When BLa₂Rh₆(110) surface (#225) (terminated by half a layer of Rh over La₂Rh₂B) is calculated with DFT (r2SCAN), the work function is 3.64 eV.
We ran DFT (r2SCAN) on La₁₂Sn₃Y(001) surface (#123) (terminated by 2 La over LaY) and found that its work function is 2.93 eV.
When Co₄Sb₂Sc(100) surface (#136) (10.9 Å thick film) is calculated with DFT-LDA, the work function is 4.74 eV.
We ran DFT (r2SCAN) on L12 Al₃Y(210) surface (#221) and found that its work function is 3.39 eV.
We ran r2SCAN+rVV10 on Rh₂Ta(010) surface (#65) (17.9 Å thick film) and found that its work function is 4.90 eV.
We ran DFT (r2SCAN) on BiGaPt₂Zr₂(112) surface (#122) (terminated by GaBi over Pt) and found that its work function is 4.81 eV.
We ran DFT (r2SCAN) on AuCd₃(210) surface (#221) and found that its work function is 4.08 eV.
When the (110) surface of Sc4O (Cmce) is calculated with DFT (PBEsol), the work function is 3.44 eV.
When the (10-10) surface of C14 ZrAl2 (P63/mmc) (ending in Zr2Al over 2 Al) is calculated with DFT (r2SCAN), the work function is 3.83 eV.
We ran DFT (r2SCAN) on NiP₃Si₃(100) surface (#4) (terminated by half a layer of Si over 2 P) and found that its work function is 5.06 eV.
We ran HSEsol on the (100) surface of SrNiGe2 (Cmmm) (4.1 Å film) (remark: doubtful: the cells may differ in a second way, such as a distortion that only some of them made, so their differences needn't come from the stated change) and found that its work function is 3.33 eV.
When BiZr₈(061) surface (#63) is calculated with DFT (r2SCAN), the work function is 3.60 eV.
When NbPt₂(100) surface (#71) (5.6 Å thick film) is calculated with DFT (PBEsol), the work function is 4.80 eV.
We ran DFT (r2SCAN) on Cr₂La₃N₆(101) surface (#139) (terminated by CrN over N) and found that its work function is 3.60 eV.
When the (010) surface of NiCu2Al2 (Cm) (5.3 Å film) is calculated with DFT (PBEsol), the work function is 4.47 eV.
When Ag₂CaMg₄(001) surface (#136) (6.8 Å thick film) is calculated with DFT (PBEsol), the work function is 3.54 eV.